Simulation summary

According to DFT-r2SCAN, ordered BaMg0.5Zn1.5 (Cmcm, orthorhombic) has a bulk elastic modulus of 22 GPa. At the DFT-r2SCAN level, Hf3Ge (120) (P4_2/n, tetragonal) shows a surface formation energy of 1.93 J m-2. According to HSE06 with spin–orbit coupling, PtAu2F6 (P2_1/c, monoclinic) has a σ/τ at zero doping and T = 900 K of 0.0015 ×10¹⁸ per Ω m s. According to r2SCAN+rVV10, the Hf2Te (001)/Cu (110) interface, lattice match 4 has a work of separation per unit area of 2.05 J m-2, a shortest interatomic distance across the interface of 2.48 angstrom and a ΔΦ (Hf2Te relative to Cu) of -1.15 eV.